DFT results

PBEsol, quasi-harmonic to first order predicts that DyMgIn (P$\bar{6}$2m) has an average linear thermal expansion coefficient at 300 K (PBEsol) of 13.6 ppm/°C, a DFT-PBEsol average linear TEC in the range 300–1000 K of 14.1 ppm/°C, a thermodynamic Gruneisen parameter γ$_{th}$ from PBEsol at T = 300 K of 1.47 and a thermal pressure coefficient αK_T at 300 K (PBEsol) of 2.39 MPa/K.
PBEsol, quasi-harmonic to first order gives Y$_3$ZrC$_2$H$_4$ (P$\bar{3}$m1) an average linear thermal expansion coefficient at 300 K (PBEsol) of 10.2 ppm/°C, a DFT-PBEsol average linear TEC in the range 300–1000 K of 13.2 ppm/°C and a thermodynamic Gruneisen parameter γ$_{th}$ from PBEsol at T = 300 K of 1.68.
PBEsol, quasi-harmonic to first order predicts that Ni$_3$B (Pnma) has an average linear thermal expansion coefficient at 300 K (PBEsol) of 9.5 ppm/°C, a DFT-PBEsol average linear TEC in the range 300–1000 K of 10.8 ppm/°C, a thermodynamic Gruneisen parameter γ$_{th}$ from PBEsol at T = 300 K of 1.82 and a thermal pressure coefficient αK_T at 300 K (PBEsol) of 7.06 MPa/K.
PBEsol, quasi-harmonic to first order predicts that Li$_5$Pd$_4$Zn$_2$Ga$_7$ (P$\bar{3}$m1) has an average linear thermal expansion coefficient at 300 K (PBEsol) of 20.1 ppm/°C, a thermodynamic Gruneisen parameter γ$_{th}$ from PBEsol at T = 300 K of 1.96 and a thermal pressure coefficient αK_T at 300 K (PBEsol) of 5.32 MPa/K.
PBEsol, quasi-harmonic to first order predicts that ZrNb2GeC2 (P63/mmc) has an average linear thermal expansion coefficient at 300 K (PBEsol) of 6.5 ppm/°C, a DFT-PBEsol average linear TEC in the range 300–1000 K of 7.5 ppm/°C, a thermodynamic Gruneisen parameter γ$_{th}$ from PBEsol at T = 300 K of 1.67 and a thermal pressure coefficient αK_T at 300 K (PBEsol) of 4.13 MPa/K.
PBEsol, quasi-harmonic to first order predicts that Ba$_7$Sr (Cmmm) has an average linear thermal expansion coefficient at 300 K (PBEsol) of 19.4 ppm/°C, a thermodynamic Gruneisen parameter γ$_{th}$ from PBEsol at T = 300 K of 0.74 and a thermal pressure coefficient αK_T at 300 K (PBEsol) of 0.55 MPa/K.
PBEsol, quasi-harmonic to first order gives BaC$_6$ (R$\bar{3}$m) an average linear thermal expansion coefficient at 300 K (PBEsol) of 4.7 ppm/°C, a DFT-PBEsol average linear TEC in the range 300–1000 K of 6.0 ppm/°C and a thermodynamic Gruneisen parameter γ$_{th}$ from PBEsol at T = 300 K of 0.92.
PBEsol, quasi-harmonic to first order gives LaRu2Si2 (I4/mmm) an average linear thermal expansion coefficient at 300 K (PBEsol) of 6.9 ppm/°C, a DFT-PBEsol average linear TEC in the range 300–1000 K of 7.3 ppm/°C, a thermodynamic Gruneisen parameter γ$_{th}$ from PBEsol at T = 300 K of 1.25 and a thermal pressure coefficient αK_T at 300 K (PBEsol) of 2.68 MPa/K.
PBEsol, quasi-harmonic to first order predicts that ilmenite-type MgSnO$_3$ has an average linear thermal expansion coefficient at 300 K (PBEsol) of 8.1 ppm/°C, a DFT-PBEsol average linear TEC in the range 300–1000 K of 9.8 ppm/°C, a thermodynamic Gruneisen parameter γ$_{th}$ from PBEsol at T = 300 K of 1.25 and a thermal pressure coefficient αK_T at 300 K (PBEsol) of 3.47 MPa/K.
PBEsol, quasi-harmonic to first order predicts that Pd5Ga3 (Cmmm) has an average linear thermal expansion coefficient at 300 K (PBEsol) of 14.1 ppm/°C, a DFT-PBEsol average linear TEC in the range 300–1000 K of 14.6 ppm/°C, a thermodynamic Gruneisen parameter γ$_{th}$ from PBEsol at T = 300 K of 2.59 and a thermal pressure coefficient αK_T at 300 K (PBEsol) of 7.22 MPa/K.